| crystal | space group | method | result |
|---|---|---|---|
| Na2VBr4 | Cmmm | r²SCAN+U+rVV10 | main component Vzz of the EFG tensor at Na -0.28 ×10²¹ V/m²; EFG asymmetry (Na) 0.42; Na quadrupolar coupling constant CQ (absolute value) 0.693 MHz; highest nuclear quadrupole resonance frequency of sodium 0.357 MHz; main component Vzz of the EFG tensor at V 0.55 ×10²¹ V/m²; EFG asymmetry (V) 0.95 |
| FeZr6Cl14 | Cmce | r²SCAN+rVV10 | main component Vzz of the EFG tensor at Fe -0.40 ×10²¹ V/m²; EFG asymmetry (Fe) 0.87 |
| RuPt2Al3 | P4/mmm | r2SCAN | main component Vzz of the EFG tensor at Ru 1.01 ×10²¹ V/m²; EFG asymmetry (Ru) 0.00; Ru quadrupolar coupling constant CQ (absolute value) 11.2 MHz; highest nuclear quadrupole resonance frequency of ruthenium 3.37 MHz |
| HgSnSe | Cmme | r²SCAN+rVV10 | main component Vzz of the EFG tensor at Sn -11.6 ×10²¹ V/m²; EFG asymmetry (Sn) 0.24; main component Vzz of the EFG tensor at Se -1.32 ×10²¹ V/m²; EFG asymmetry (Se) 0.20 |
| ErZnSn2 | P4/nmm | r2SCAN | main component Vzz of the EFG tensor at Zn -1.61 ×10²¹ V/m²; EFG asymmetry (Zn) 0.00; Zn quadrupolar coupling constant CQ (absolute value) 4.75 MHz; highest nuclear quadrupole resonance frequency of zinc 1.42 MHz |
| La5Ru3Ge2 | I2_13 | r2SCAN | main component Vzz of the EFG tensor at Ru 14.8 ×10²¹ V/m²; EFG asymmetry (Ru) 0.93; Ru quadrupolar coupling constant CQ (absolute value) 165 MHz; highest nuclear quadrupole resonance frequency of ruthenium 44.0 MHz; main component Vzz of the EFG tensor at Ge 1.37 ×10²¹ V/m²; EFG asymmetry (Ge) 0.00 |
| BaFePuO6 | P-31c | r²SCAN+U | main component Vzz of the EFG tensor at Ba -11.7 ×10²¹ V/m²; EFG asymmetry (Ba) 0.00; Ba quadrupolar coupling constant CQ (absolute value) 66.8 MHz; highest nuclear quadrupole resonance frequency of barium 33.4 MHz; main component Vzz of the EFG tensor at Fe 1.20 ×10²¹ V/m²; EFG asymmetry (Fe) 0.00 |
| Ba4Ag6F19 | I23 | r2SCAN | main component Vzz of the EFG tensor at Ag 15.4 ×10²¹ V/m²; EFG asymmetry (Ag) 0.44; main component Vzz of the EFG tensor at Ba -0.10 ×10²¹ V/m²; EFG asymmetry (Ba) 0.00; Ba quadrupolar coupling constant CQ (absolute value) 0.576 MHz; highest nuclear quadrupole resonance frequency of barium 0.288 MHz |
| La2GaN3 | C2/c | r2SCAN | main component Vzz of the EFG tensor at Ga 2.47 ×10²¹ V/m²; EFG asymmetry (Ga) 0.57; Ga quadrupolar coupling constant CQ (absolute value) 10.2 MHz; highest nuclear quadrupole resonance frequency of gallium 5.37 MHz |
| Sc2VAuN | P4/mmm | r2SCAN | main component Vzz of the EFG tensor at Sc -4.96 ×10²¹ V/m²; EFG asymmetry (Sc) 0.10; Sc quadrupolar coupling constant CQ (absolute value) 26.4 MHz; highest nuclear quadrupole resonance frequency of scandium 5.65 MHz; main component Vzz of the EFG tensor at V -9.79 ×10²¹ V/m²; EFG asymmetry (V) 0.03 |
| Rb3YNp2S6 | C2/m | r²SCAN+rVV10 | main component Vzz of the EFG tensor at Y 2.06 ×10²¹ V/m²; EFG asymmetry (Y) 0.02 |
| Er2V2O7 | Fd-3m | r²SCAN+U | main component Vzz of the EFG tensor at V -6.83 ×10²¹ V/m²; EFG asymmetry (V) 0.00; V quadrupolar coupling constant CQ (absolute value) 8.59 MHz; highest nuclear quadrupole resonance frequency of vanadium 1.84 MHz |
| YRu2Ge3 | Cmcm | r2SCAN | main component Vzz of the EFG tensor at Y -3.60 ×10²¹ V/m²; EFG asymmetry (Y) 0.73 |
| MgCu2Ga3 | Immm | r2SCAN | main component Vzz of the EFG tensor at Mg 1.09 ×10²¹ V/m²; EFG asymmetry (Mg) 0.05; Mg quadrupolar coupling constant CQ (absolute value) 5.25 MHz; highest nuclear quadrupole resonance frequency of magnesium 1.57 MHz |
| Ca3SeS2 | Immm | r2SCAN | main component Vzz of the EFG tensor at Se 1.24 ×10²¹ V/m²; EFG asymmetry (Se) 0.07; main component Vzz of the EFG tensor at S -0.28 ×10²¹ V/m²; EFG asymmetry (S) 0.52; S quadrupolar coupling constant CQ (absolute value) 0.469 MHz; highest nuclear quadrupole resonance frequency of sulfur 0.245 MHz |
| C9H6F3NOS | P21 | r²SCAN+rVV10 | main component Vzz of the EFG tensor at O 17.3 ×10²¹ V/m²; EFG asymmetry (O) 0.86; O quadrupolar coupling constant CQ (absolute value) 10.7 MHz; highest nuclear quadrupole resonance frequency of oxygen 2.89 MHz; main component Vzz of the EFG tensor at N -6.94 ×10²¹ V/m²; EFG asymmetry (N) 0.08 |
| Dion–Jacobson RbSr2Ta3O10 | - | r2SCAN | main component Vzz of the EFG tensor at Rb 2.02 ×10²¹ V/m²; EFG asymmetry (Rb) 0.00; Rb quadrupolar coupling constant CQ (absolute value) 6.52 MHz; highest nuclear quadrupole resonance frequency of rubidium 3.26 MHz; main component Vzz of the EFG tensor at Sr 1.99 ×10²¹ V/m²; EFG asymmetry (Sr) 0.00 |
| Ca2InRuO6 | C2/m | r2SCAN | main component Vzz of the EFG tensor at Ca -2.77 ×10²¹ V/m²; EFG asymmetry (Ca) 0.56; Ca quadrupolar coupling constant CQ (absolute value) 2.73 MHz; highest nuclear quadrupole resonance frequency of calcium 0.566 MHz; main component Vzz of the EFG tensor at In -2.65 ×10²¹ V/m²; EFG asymmetry (In) 0.83 |
| LaCo | R-3m | r²SCAN+rVV10 | main component Vzz of the EFG tensor at La 2.12 ×10²¹ V/m²; EFG asymmetry (La) 0.00; La quadrupolar coupling constant CQ (absolute value) 10.5 MHz; highest nuclear quadrupole resonance frequency of lanthanum 2.26 MHz; main component Vzz of the EFG tensor at Co 4.52 ×10²¹ V/m²; EFG asymmetry (Co) 0.00 |
| LiPdGeO4 | Imma | r2SCAN | main component Vzz of the EFG tensor at Li 0.10 ×10²¹ V/m²; EFG asymmetry (Li) 0.50; Li quadrupolar coupling constant CQ (absolute value) 0.097 MHz; highest nuclear quadrupole resonance frequency of lithium 0.050 MHz; main component Vzz of the EFG tensor at Ge -2.85 ×10²¹ V/m²; EFG asymmetry (Ge) 0.09 |
| Zr8O2N3 | C2/m | r2SCAN | main component Vzz of the EFG tensor at O -1.67 ×10²¹ V/m²; EFG asymmetry (O) 0.84; O quadrupolar coupling constant CQ (absolute value) 1.03 MHz; highest nuclear quadrupole resonance frequency of oxygen 0.281 MHz |
| Pd4Ag4Au | I4/mmm | r2SCAN | main component Vzz of the EFG tensor at Pd 0.85 ×10²¹ V/m²; Pd quadrupolar coupling constant CQ (absolute value) 13.5 MHz; highest nuclear quadrupole resonance frequency of palladium 4.04 MHz; main component Vzz of the EFG tensor at Ag 1.62 ×10²¹ V/m²; EFG asymmetry (Ag) 0.20 |
| RbTl2TaCl8 | P2/m | r²SCAN+rVV10 | main component Vzz of the EFG tensor at Ta -10.9 ×10²¹ V/m²; EFG asymmetry (Ta) 0.21; Ta quadrupolar coupling constant CQ (absolute value) 836 MHz; highest nuclear quadrupole resonance frequency of tantalum 178 MHz |
| Ba2SnSbTe5 | Cmc2_1 | r²SCAN+rVV10 | main component Vzz of the EFG tensor at Sn -6.75 ×10²¹ V/m²; EFG asymmetry (Sn) 0.88; main component Vzz of the EFG tensor at Sb 11.7 ×10²¹ V/m²; EFG asymmetry (Sb) 0.62; Sb quadrupolar coupling constant CQ (absolute value) 153 MHz; highest nuclear quadrupole resonance frequency of antimony 43.2 MHz |
| MnPtZn4 | P21/m | r2SCAN | main component Vzz of the EFG tensor at Mn -5.46 ×10²¹ V/m²; EFG asymmetry (Mn) 0.12; Mn quadrupolar coupling constant CQ (absolute value) 43.6 MHz; highest nuclear quadrupole resonance frequency of manganese 13.0 MHz |
| CrFe4Pt | F-43m | r2SCAN | main component Vzz of the EFG tensor at Cr 0.00 ×10²¹ V/m²; main component Vzz of the EFG tensor at Fe -9.62 ×10²¹ V/m²; EFG asymmetry (Fe) 0.00; main component Vzz of the EFG tensor at Pt 0.00 ×10²¹ V/m² |
| Y5ON4 | Immm | r2SCAN | main component Vzz of the EFG tensor at O 0.58 ×10²¹ V/m²; EFG asymmetry (O) 0.01; O quadrupolar coupling constant CQ (absolute value) 0.359 MHz; highest nuclear quadrupole resonance frequency of oxygen 0.108 MHz |
| FrNaPo | P4/nmm | r²SCAN+rVV10 | main component Vzz of the EFG tensor at Fr 2.97 ×10²¹ V/m²; EFG asymmetry (Fr) 0.00; main component Vzz of the EFG tensor at Na 0.29 ×10²¹ V/m²; EFG asymmetry (Na) 0.00; Na quadrupolar coupling constant CQ (absolute value) 0.738 MHz; highest nuclear quadrupole resonance frequency of sodium 0.369 MHz |
| Rb3MnSc3S8 | R-3m | r²SCAN+rVV10 | main component Vzz of the EFG tensor at Rb -9.77 ×10²¹ V/m²; EFG asymmetry (Rb) 0.27; Rb quadrupolar coupling constant CQ (absolute value) 31.5 MHz; highest nuclear quadrupole resonance frequency of rubidium 15.9 MHz; main component Vzz of the EFG tensor at Mn -0.28 ×10²¹ V/m²; EFG asymmetry (Mn) 0.04 |
| Y5BTe2 | Pbam | r²SCAN+rVV10 | main component Vzz of the EFG tensor at B -0.50 ×10²¹ V/m²; EFG asymmetry (B) 0.97; B quadrupolar coupling constant CQ (absolute value) 0.489 MHz; highest nuclear quadrupole resonance frequency of boron 0.280 MHz; main component Vzz of the EFG tensor at Te -7.19 ×10²¹ V/m²; EFG asymmetry (Te) 0.73 |
| CaBi2Cu2O4Te2 | I4/mmm | r²SCAN+rVV10 | main component Vzz of the EFG tensor at O 8.64 ×10²¹ V/m²; EFG asymmetry (O) 0.94; O quadrupolar coupling constant CQ (absolute value) 5.35 MHz; highest nuclear quadrupole resonance frequency of oxygen 1.43 MHz; main component Vzz of the EFG tensor at Te -20.9 ×10²¹ V/m²; EFG asymmetry (Te) 0.00 |
| C8H5F | P2_1 | r²SCAN+rVV10 | main component Vzz of the EFG tensor at F 27.4 ×10²¹ V/m²; EFG asymmetry (F) 0.19 |